TiMn$_{3}$P$_{6}$Te$_{2}$O$_{24}$ [#146]; r2SCAN+U; field gradient Vzz (Ti): -0.33 ×10²¹ V/m²; field gradient's asymmetry (Ti): 0.00; quadrupole coupling size (Ti): 1.96 MHz; highest NQR line (Ti): 0.420 MHz